First-principles data

With r2SCAN+rVV10, we obtain for orthorhombic rubidium gadolinium zinc selenide (RbGdZnSe3) [Cmcm] an average QTAIM atomic volume of Rb of 28.1 Å³, an average QTAIM atomic volume of Gd of 17.1 Å³, an average QTAIM atomic volume of Zn of 14.3 Å³ and an average QTAIM atomic volume of Se of 37.0 Å³.
With r2SCAN, we obtain for cubic Ir-Fe-Ga compound Ir2FeGa [Fm-3m] a mass density of 15.5 g/cc.
With r2SCAN, we obtain for Nb2AlC MAX phase [P63/mmc] (uniaxial [11-20] strain of +2.4%) a density of electronic states g(E) within roughly 0.2 eV on either side of the Fermi level of 0.375 states/eV per atom, an elastic strain energy of 6.606 meV atom⁻¹ and a σ (uniaxial, tension positive) of 5.759 GPa.
In the lab, HfNiSn (F-43m) shows a shear modulus of 65.9 GPa (half-Heusler, isotropic polycrystal, printed as c44, RUS), a Young's modulus of 161.1 GPa (half-Heusler, polycrystal, hot-pressed, RUS) and a Poisson's ratio of 0.223 (half-Heusler, polycrystal, RUS). With PBE, we obtain for half-Heusler hafnium nickel tin [F-43m] a G_iso of 77.3 GPa, an orientation-averaged Young's modulus of 193 GPa, a Poisson's ratio (polycrystalline average) of 0.247, a c11 of 238 GPa, a c12 of 70.9 GPa and a c13 of 70.9 GPa.
With r2SCAN+rVV10, we obtain for neutral V_Y in rhombohedral Se3 Si1 Te3 Y8 [R-3m] (6c site (0, 0, 0.26), under Y-rich conditions) a ΔEf without atomic relaxation of 1.17 eV.
With r2SCAN, we obtain for a neutral As vacancy in Ga8As7N [F-43m] (site 24g at 0.5 0.25 0.25, As-rich) a ΔEf without atomic relaxation of 3.11 eV.
Calculations on rhombohedral hafnium zirconium selenide (HfZr3Se8) [R-3m] with r2SCAN+rVV10 yield a mean Bader charge on hafnium atoms of 2.08 e, a mean Bader charge on zirconium atoms of 2.04 e and a mean Bader charge on selenium atoms of -1.03 e.
With r2SCAN, we obtain for tetragonal Zr-Ti-Nb compound Zr6TiNb [I4/mmm] an elastic shear modulus of 21.5 GPa, an elastic modulus of 59.6 GPa, a Poisson's ratio of 0.39, a mass density of 6.51 g/cc, a hydrostatic bulk modulus of 87.7 GPa and an elastic anisotropy index Aᵁ of 0.87.
With r2SCAN+rVV10, we obtain for monoclinic yttrium zinc chloride (YZnCl5) [C2/c] a mean Bader charge on yttrium atoms of 2.20 e, a mean Bader charge on zinc atoms of 1.20 e and a mean Bader charge on chlorine atoms of -0.68 e.
Calculations on PdAg4Au4 [I4/mmm] with r2SCAN yield an imaginary part of the interband dielectric function at 3 eV of 6.8 and an imaginary part of the interband dielectric function at 5 eV of 4.5.
Calculations on trigonal barium tantalum molybdenum oxide (Ba3Ta2MoO9) [P-3m1] with r2SCAN+U yield a normalized volume derivative of the magnetic moment, (V/M)(dM/dV) of 0.58 and a hydrostatic bulk modulus of 175 GPa.
Calculations on orthorhombic Sr-Ca-Cu compound SrCaCu [Immm] with r2SCAN yield a magnitude of the Ca quadrupole coupling constant of 1.11 MHz, a frequency of the uppermost Ca NQR line of 0.235 MHz, an electric field gradient (EFG) Vzz at copper nuclei of 2.86 ×10²¹ V/m², a (Vxx − Vyy)/Vzz at the Cu site of 0.56, a magnitude of the Cu quadrupole coupling constant of 15.2 MHz and a frequency of the uppermost Cu NQR line of 7.99 MHz.
Calculations on Se_Sn in orthorhombic silver tin selenide (Ag2SnSe3) [Imm2] (in the growth limit that most favours this defect) with r2SCAN+rVV10 with HSE06 band edges yield a formation energy in the 0 charge state with the Fermi level at the valence band maximum of 0.90 eV, a formation energy in the -1 charge state with the Fermi level at the valence band maximum of 1.47 eV and a formation energy in the -2 charge state with the Fermi level at the valence band maximum of 2.09 eV.
Calculations on triclinic Cs(C2HO4)(C2H2O4)·2H2O [P-1] with r2SCAN+rVV10 yield an electric field gradient (EFG) Vzz at cesium nuclei of -6.05 ×10²¹ V/m², a (Vxx − Vyy)/Vzz at the Cs site of 0.42, a magnitude of the Cs quadrupole coupling constant of 0.501 MHz and a frequency of the uppermost Cs NQR line of 0.105 MHz.
Calculations on a-SiAlOx (Si:Al = 60:40) with r2SCAN+rVV10 (remark: a learned potential made the glass; this method failed its lab check; its conductivities tend to be low) yield a kAF (T = 600 K) of 1.14 W/mK.
With PBEsol, we obtain for cubic Mn-Co-Al compound Mn2CoAl [F-43m] (uniaxial [001] strain of +1%) (remark: doubtful) a frequency of the lowest Γ-point optical mode (negative values denote imaginary frequencies) of 252.8 cm⁻¹.
Calculations on trigonal bismuth magnesium fluoride (BiMgF6) [P-31c] with r2SCAN yield an elastic constant C11 of 48.8 GPa, an elastic constant C12 of 15.4 GPa, an elastic constant C13 of 28.0 GPa, an elastic constant C33 of 86.1 GPa, an elastic constant C44 of 42.7 GPa and an elastic constant C15 of 5.2 GPa.
Calculations on CuBe30BSe32 [P-42m] with HSE06 yield a mass density of 4.37 g/cc and an energy relative to competing phases of 5 meV atom⁻¹.
Calculations on CsKFeBr4 [P-1] with r2SCAN+U+rVV10 yield a MFA critical temperature Tc of 3.4 K, a TCW of -5.8 K, a bandwidth of spin-wave excitations of 0.59 meV and a spin-wave velocity vsw (maximum) of 0.55 km/s.
With r2SCAN+rVV10, we obtain for Ti-terminated Ti2SC(0001) (211 MAX type) with a Cu(001) overlayer a work of separation of 4.00 J/m^2, an adhesion energy Wad (capped at twice the metal's surface energy) of 4.00 J/m^2, an angle of contact of 11 ° and an interfacial distance of 2.25 Å.
With r2SCAN, we obtain for rhombohedral potassium lithium rhodium oxide (KLi6RhO6) [R-3m] a magnetic polarization J of 0.17 T and a spin polarization of the density of states at the Fermi level of -100 %.
Calculations on monoclinic calcium silver germanide (Ca3Ag2Ge4) [C2/m] with r2SCAN yield an unscreened Drude plasma energy of 3.14 eV, a minimum Drude plasma frequency over polarization directions of 2.09 eV, a lowest bulk plasmon energy of 12.91 eV, a solar absorptance αs (opaque) of 52 %, a visible transmittance T_vis at a film thickness of 10 nm of 33 % and a hyperbolic spectral bandwidth Δ(ħω) of 0.00 eV.
Calculations on monoclinic lanthanum silver oxide (LaAg2O4) [C2/c] (at a temperature of 300 K) with r2SCAN yield a median phonon mean free path for heat conduction of 66 nm, a median phonon group velocity (heat-carrying modes) of 2.4 km/s and a median lifetime of heat-carrying phonons of 23 ps.
Calculations on Hf5O2 [C2/c] with r2SCAN yield a mean atomic volume of 16.3 A^3/atom.
With r2SCAN+rVV10, we obtain for orthorhombic sodium strontium europium antimonide (Na3SrEu2Sb3) [Amm2] a first-neighbor distance r(Na–Sb) of 3.08 Å, a first-neighbor distance r(Eu–Sb) of 3.37 Å and a first-neighbor distance r(Sr–Sb) of 3.44 Å.
Calculations on Al2Se3 [I41md] with r2SCAN+rVV10 yield a splitting of the top two valence bands of 0.00 eV.
Calculations on triclinic calcium iron neptunium oxide (CaFe2NpO6) [P1] with HSE06 yield a size of the largest magnetic moment inside any iron atomic sphere of 3.94 Bohr magnetons, a size of the largest magnetic moment inside any neptunium atomic sphere of 1.73 Bohr magnetons and a size of the largest magnetic moment inside any oxygen atomic sphere of 0.14 Bohr magnetons.
Calculations on CuAl3As2Se2 [P-4m2] with mBEEF (remark: doubtful: it includes the strain energy of another functional's geometry) yield a formation energy from the elements of -0.68 eV per atom.
Calculations on MgNiSi [P4/nmm] with r2SCAN yield a wavelength of the dip in reflectivity of 480 nm and a dip reflectivity R_dip of 33 %.
Calculations on tetragonal calcium silver bismuth antimonide (Ca2Ag8BiSb) [P-4m2] with MACE-MPA-0 (machine-learned potential) yield a frequency of the lowest Γ-point optical mode (negative values denote imaginary frequencies) of 37.03 cm⁻¹.
Calculations on monoclinic Cd1 Cu2 Ge1 S2 Te2 [C2] with r2SCAN yield a density-of-states mass of conduction electrons of 0.096 m_e, a 300 K effective density of conduction-band states NC of 7.4e+17 cm^-3, an energy of the next conduction band above the lowest one of 1.38 eV, an effective mass (holes) of 0.54 m_e, a valence-band density-of-states effective mass of 0.76 m_e and an effective density of states in the valence band at 300 K of 1.7e+19 cm^-3.
Calculations on orthorhombic lithium tetraselenophosphate [Pmn21] (-2.4% equibiaxial strain in (010)) with rMS-RPBEl (remark: doubtful) yield an electron band mass of 0.68 m_e.